{"compound": "tin ditelluride", "space_group": "I4/mmm", "method": "rVV10", "unit-cell volume (12 atoms) [Å³]": 400.2, "volume per atom [Å³]": 33.35}
{"compound": "HfNb2O9Pb3", "space_group": "P4/mmm", "method": "SevenNet-l3i5 (machine-learned potential)", "unit cell volume [Å³]": 211.5, "number of formula units Z": 1}
{"compound": "SrTiO3", "space_group": "R-3", "method": "HSE06", "unit cell volume (hexagonal axes, 30 atoms) [Å³]": 394.9}
{"compound": "silver phosphate", "space_group": "R3c", "method": "r2SCAN", "volume of the unit cell (hexagonal axes) [Å³]": 656.6, "number of atoms in the cell": 48}
{"compound": "Au2CaMg2", "space_group": "I4/mmm", "method": "MACE-MPA-0 (machine-learned potential)", "unit cell volume (Z = 2) [Å³]": 227.9}
{"compound": "GaNb2", "space_group": "I4/mmm", "method": "LDA", "unit cell volume [Å³]": 98.66, "number of atoms in the cell": 6}
{"compound": "AsISrZn", "space_group": "R-3m", "method": "HSE06+D3", "unit cell volume (hexagonal axes) [Å³]": 721.5, "number of atoms in the cell": 24}
{"compound": "kesterite-type Cu2GeTe4Zn", "method": "vdW-DF", "volume of the unit cell (16 atoms) [Å³]": 493.2}
{"compound": "GaAl2Sb3", "space_group": "P3m1", "method": "r²SCAN+D3(BJ)-ATM+SOC", "unit cell volume [Å³]": 173.4, "number of formula units Z": 1}
{"compound": "CsCl-type CaCd", "method": "r2SCAN", "volume of the conventional unit cell [Å³]": 55.64, "number of atoms in the cell": 2}
{"compound": "InAlTeSe2", "space_group": "Cm", "method": "rVV10", "cell volume (Z = 4) [Å³]": 578.0}
{"compound": "Cd3Pt2Sr", "space_group": "P6/mmm", "method": "HSE06", "unit cell volume (Z = 1) [Å³]": 133.7}